{"compound": "Fr₂OsF₆", "space_group": "P3̄m1, #164", "method": "r2SCAN", "energy separation to the next valence band of the same spin [eV]": 0.60}
{"compound": "Sc₃Pd₁₂Bi", "space_group": "P4/mmm, #123", "method": "r2SCAN", "ε″ (interband, 0.5 eV)": 45, "ε″ (interband, 0.75 eV)": 39, "ε″ (interband, 1 eV)": 28, "ε″ (interband, 1.25 eV)": 23, "ε″ (interband, 1.5 eV)": 22, "ε″ (interband, 2 eV)": 26}
{"compound": "Fe₅Co₃", "space_group": "C2, #5", "method": "r2SCAN", "net magnetic moment μ [μB/atom]": 2.42}
{"compound": "Ni2VO3(PO4)", "space_group": "Cm", "system": "at 600 K", "method": "r²SCAN+U", "frequency ω at which the normalized cumulative κL of 100 nm grains reaches 50% [cm⁻¹]": 79, "frequency ω at which the normalized cumulative κL of 100 nm grains reaches 90% [cm⁻¹]": 322}
{"compound": "Fm-3m SrTe(100) on I41/a SrMoO4(001)", "method": "r²SCAN+rVV10 with HSE06 band edges", "valence-band edge of SrTe above that of SrMoO₄ [eV]": 3.73, "conduction-band edge of SrTe above that of SrMoO₄ [eV]": 0.75}
{"compound": "Ag2GeO3", "space_group": "P212121", "system": "Ga on Ge's site, in equilibrium with the phases into which the crystal would decompose", "method": "r²SCAN with HSE06 band edges", "remark": "further charges may be stable", "ΔEf(q = -1) with the Fermi energy at the VBM [eV]": 1.54}
{"compound": "ZrTiPt₆", "space_group": "P6₃/mmc, #194", "method": "r2SCAN", "electric field gradient Vzz at Zr [×10²¹ V/m²]": -2.55, "EFG asymmetry parameter η at the Zr site": 0.00, "absolute value of the nuclear quadrupole coupling constant of zirconium [MHz]": 10.8, "Zr NQR frequency ν_NQR (highest line) [MHz]": 3.25, "electric field gradient Vzz at Ti [×10²¹ V/m²]": -0.02}
{"compound": "Y₂Pd₂B₂CN", "space_group": "P4mm, #99", "method": "r2SCAN", "bulk modulus [GPa]": 169}
{"compound": "Rb5O2I", "space_group": "Cmcm", "method": "r²SCAN+rVV10", "electric field gradient Vzz at O [×10²¹ V/m²]": -1.74, "EFG asymmetry parameter η at the O site": 0.97, "absolute value of the nuclear quadrupole coupling constant of oxygen [MHz]": 1.08, "O NQR frequency ν_NQR (highest line) [MHz]": 0.287, "electric field gradient Vzz at I [×10²¹ V/m²]": -2.98, "EFG asymmetry parameter η at the I site": 0.86}
{"compound": "Sr₃LuCrO₆", "space_group": "R3̄c, #167", "method": "r²SCAN+U", "maximum sphere-projected spin moment [μB]": 2.42, "average spin splitting within 1 eV below the valence band maximum [eV]": 0.003, "average spin splitting within 1 eV above the conduction band minimum [eV]": 0.010, "energy of the lowest competing magnetic order relative to the lowest altermagnetic order [meV per magnetic atom]": 0.3}
{"compound": "SrTi(PO₄)₂", "space_group": "C2/c, #15", "system": "holes in the valence band", "method": "r²SCAN with spin–orbit coupling", "S at carrier concentration 1e+18 cm⁻³ and T = 600 K [uV/K]": 816, "S at carrier concentration 1e+19 cm⁻³ and T = 600 K [uV/K]": 617, "S at carrier concentration 1e+20 cm⁻³ and T = 600 K [uV/K]": 419, "S at carrier concentration 1e+21 cm⁻³ and T = 600 K [uV/K]": 220}
{"compound": "Co2MnSn", "space_group": "Fm-3m", "method": "r2SCAN", "remark": "metallic, and in good metals electrons carry most of the heat", "electronic thermal conductivity at room temperature from the Wiedemann–Franz law (PBEsol) [W m⁻¹ K⁻¹]": 90, "ratio of bulk to shear moduli (K/G)": 1.88, "longitudinal acoustic velocity [km s⁻¹]": 5.68, "transverse speed of sound [km s⁻¹]": 3.17, "mean sound velocity vm [km s⁻¹]": 3.52, "ΘD [K]": 444, "minimum phonon thermal conductivity [W m⁻¹ K⁻¹]": 1.2}
{"compound": "AgSbTe₂", "space_group": "R3̄m, #166", "method": "r²SCAN with spin–orbit coupling", "remark": "The undoped crystal's own electrons and holes change the coefficient by 10 μV/K or more up to 10²¹ per cm³ at 300 K, up to 10²¹ at 600 K and up to 10²¹ at 900 K, and the second set's often at heavier doping and lower temperature too. Those values hang on the overlap, and on giving electrons and holes the same relaxation time. r2SCAN can close a real gap. HSE06 gives these bands no gap", "a-axis electrical conductivity per relaxation time σ/τ of the undoped material at room temperature [×10¹⁸ per Ω m s]": 150, "a-axis electrical conductivity per relaxation time σ/τ of the undoped material at 600 K [×10¹⁸ per Ω m s]": 160, "a-axis electrical conductivity per relaxation time σ/τ of the undoped material at 900 K [×10¹⁸ per Ω m s]": 170, "intrinsic c-axis conductivity normalised by the relaxation time τ at room temperature [×10¹⁸ per Ω m s]": 150, "intrinsic c-axis conductivity normalised by the relaxation time τ at 600 K [×10¹⁸ per Ω m s]": 160, "intrinsic c-axis conductivity normalised by the relaxation time τ at 900 K [×10¹⁸ per Ω m s]": 170}
{"compound": "VCrFeSi", "space_group": "F4̄3m, #216", "method": "r2SCAN", "bare intraband plasma frequency ħω_p [eV]": 2.83, "energy of the lowest-lying plasmon [eV]": 9.69, "solar absorptivity of the opaque material [%]": 45, "luminous transmittance T_lum for a 10 nm thin film [%]": 10, "average interband contribution to Im(ε) in the 800–2500 nm range": 20}
{"compound": "K₃Y(BO₃)₂", "space_group": "Pnnm, #58", "system": "free carriers (electrons)", "method": "r²SCAN with spin–orbit coupling", "S at carrier concentration 1e+18 cm⁻³ and T = 900 K [uV/K]": -567, "S at carrier concentration 1e+19 cm⁻³ and T = 900 K [uV/K]": -370, "S at carrier concentration 1e+20 cm⁻³ and T = 900 K [uV/K]": -183}
{"compound": "Nb₂Co", "space_group": "I4/mcm, #140", "method": "HSE06", "lowest q = 0 optical phonon frequency ν_opt (minus sign if imaginary) [cm⁻¹]": 127.5}
{"compound": "1T-HfTe₂", "method": "RPBE", "remark": "it relaxed far from the starting structure", "lattice parameter along the a axis [Å]": 4.044, "unit cell dimension c [Å]": 9.075, "experiment": "a = 3.951, c = 6.659 Å (CdI2 type)"}
{"compound": "ZrSnPt3Se10", "space_group": "P3m1", "method": "r2SCAN", "computed Eg [eV]": 0.00}
{"compound": "NiIr₃Si₂", "space_group": "P4̄m2, #115", "method": "r2SCAN", "blueshift of the highest-frequency Raman-active mode under 1% linear compression [cm⁻¹]": 23.9}
{"compound": "MgNiP₂O₇", "space_group": "P1̄, #2", "method": "r²SCAN+U", "mean Bader atomic volume of magnesium [Å3]": 4.8, "mean Bader atomic volume of nickel [Å3]": 10.1, "mean Bader atomic volume of phosphorus [Å3]": 2.7, "mean Bader atomic volume of oxygen [Å3]": 14.1}
{"compound": "Rb₂ZrSiO₅", "space_group": "Pnma, #62", "method": "r2SCAN", "conduction-band effective mass along b [mₑ]": 0.53, "me*[001] [mₑ]": 5.7, "electron effective mass along the a axis [mₑ]": 47}
{"compound": "Sr₂Ag₅Sn₃", "space_group": "Ibam, #72", "system": "119Sn Mössbauer spectroscopy", "method": "r2SCAN", "average isomer shift relative to CaSnO₃ or SnO₂ [mm/s]": 1.94}
{"compound": "LaAl₃O₆(001) slab", "space_group": "C2/c, #15", "system": "8.2 Å film", "method": "HSE06", "computed Eg [eV]": 4.77}
{"compound": "CrF3", "space_group": "R-3c", "method": "PBE", "Cr spin moment [μB]": 2.33, "experiment": "ordered moment 3 μB (for Cr, 4.2 K)"}
{"compound": "Sr₂Pt₄Ga₃As", "space_group": "P4̄m2, #115", "method": "r2SCAN", "Sr 4d PDOS at EF (states/eV/Sr atom)": 0.27, "Pt 5d PDOS at EF (states/eV/Pt atom)": 0.27, "Ga 4s PDOS at EF (states/eV/Ga atom)": 0.086, "Ga 4p PDOS at EF (states/eV/Ga atom)": 0.35, "As 4s PDOS at EF (states/eV/As atom)": 0.050, "As 4p PDOS at EF (states/eV/As atom)": 0.29}
{"compound": "KSrGeCl₅", "space_group": "C2/c, #15", "method": "r²SCAN+rVV10 shifted to the HSE06 gap", "RI at 589 nm (14° from the c axis)": 1.75, "index of refraction for b-polarized light (589 nm)": 1.76, "index of refraction at 37° to the a-axis for a wavelength of 589 nm": 1.84}
{"compound": "Ta₃AlC₂ MAX phase", "method": "r2SCAN", "TCR at room temperature [% per K]": 0.41, "volume resistivity at 77 K [μΩ·cm]": 3.6, "electrical resistivity ρ at room temperature of a 8 nm wire oriented along the most favourable of the three axes [μΩ·cm]": 94, "current-weighted electron mean free path at room temperature [nm]": 32, "Drude momentum relaxation time at room temperature [fs]": 64, "electron thermal conductivity ke at room temperature (WF law) [W m⁻¹ K⁻¹]": 28}
{"compound": "Ga₂Al₄Sb₃As₃", "space_group": "P3m1, #156", "method": "PBEsol", "polycrystalline shear modulus in the Voigt-Reuss-Hill approximation [GPa]": 33.13, "Young's modulus E in the Hill approximation [GPa]": 84.11, "elastic modulus C11 [GPa]": 109.5, "elastic modulus C12 [GPa]": 41.16, "elastic modulus C13 [GPa]": 29.25}
{"compound": "CsCr₃S₅", "space_group": "C2/m, #12", "method": "r2SCAN", "electron effective mass m* [mₑ]": 1.50}
{"compound": "Sc₃Cu₂In₃", "space_group": "P6̄2m, #189", "method": "r2SCAN", "3d-projected electron count per Sc site in the occupied bands": 1.9, "occupied Sc 3d band center relative to the Fermi level [eV]": -1.78, "3d-projected electron count per Cu site in the occupied bands": 9.7, "occupied Cu 3d band center relative to the Fermi level [eV]": -3.49, "5s-projected electron count per In site in the occupied bands": 1.2, "occupied In 5s band center relative to the Fermi level [eV]": -5.92}
{"compound": "tetragonal AlInAs₂(001) [zincblende (100)] grown on cubic InAs(100), lattice match 4", "method": "r²SCAN+rVV10", "minimum film–substrate interatomic distance [Å]": 2.50}
{"compound": "cubic RuGe(100) on top of monoclinic HgCdO₂(111̄)", "method": "r²SCAN+rVV10 with HSE06 band edges", "valence-band edge of RuGe above that of HgCdO₂ [eV]": 1.47, "conduction-band edge of RuGe above that of HgCdO₂ [eV]": 0.17}